Calculated properties

| formula | symmetry | case | theory | result |
|---|---|---|---|---|
| SrCaNI | P-3m1 | - | GGA-PBEsol | enthalpy of formation -1.30 eV per atom |
| AuNb4 | Fmmm, No. 69 | - | GGA-PBEsol | V/N 17.3 Å3/atom |
| NbZrSi | Pnma, No. 62 | (103) surface | r²SCAN | workfunction 4.00 eV |
| anatase TiO2 | I41/amd | Al on Ti's site next to a vacancy of O | r²SCAN | relative energy of the most stable configuration found at 3.87 Å separation (q = +1, closest pair set to zero) 0.26 eV; relative energy of the most stable configuration found at 4.24 Å separation (q = +1, closest pair set to zero) 0.34 eV; relative energy of the most stable configuration found at 4.27 Å separation (q = +1, closest pair set to zero) 0.36 eV |
| CrInS3 | Cmc21, No. 36 | - | r²SCAN+rVV10 | V/N 20.5 Å3/atom |
| Ni2Sc5Te | I4/mcm, No. 140 | - | r²SCAN | DOS at the Fermi level (SOC included) 0.58 per eV per atom |
| YRbPo2 | R-3m, No. 166 | - | r²SCAN+rVV10 shifted to the HSE06 gap | RI (long-wavelength limit) 2.65; ε∞ 7.00; 589 nm refractive index 3.14; birefringence in the long-wavelength limit 0.183; Δn at 589 nm 0.442; E_onset (direct absorption, α = 1/μm) 2.49 eV |
| PdNdAs | P63/mmc, No. 194 | mobile holes (h⁺) | HSE | Seebeck coefficient α for a doping density of 1e+18/cm³ at 600 K -14 μV/K; Seebeck coefficient α for a doping density of 1e+19/cm³ at 600 K -13 μV/K; Seebeck coefficient α for a doping density of 1e+20/cm³ at 600 K -9 μV/K; Seebeck coefficient α for a doping density of 1e+21/cm³ at 600 K 21 μV/K |